Computed values

Crystal  Symmetry  Functional  Result
HgP4  P41212  GGA-PBEsol  unit cell volume 410.3 Å³; number of atoms in the cell 20
AlInTe2  I4/mcm  SG4  unit cell volume 448.9 Å³; number of formula units Z 4; volume per atom 28.06 Å³
full-Heusler AuBa2Sb  -  GAM  unit cell volume (16 atoms) 612.2 Å³
NiFe2I8  C2/m  r2SCAN+U+rVV10  unit cell volume (22 atoms) 809.8 Å³
Pd4TiZr2As4  Pm  r²SCAN  unit cell volume 195.5 Å³; number of formula units Z 1
MgSeO3  Pnma  r2SCAN+rVV10  unit cell volume (20 atoms) 224.4 Å³; volume per atom 11.22 Å³
Cd2Li3CsSe4  Imm2  r²SCAN  unit cell volume (20 atoms) 519.0 Å³
TiZr2HfO8  C222  GGA-PBE  unit cell volume (24 atoms) 330.0 Å³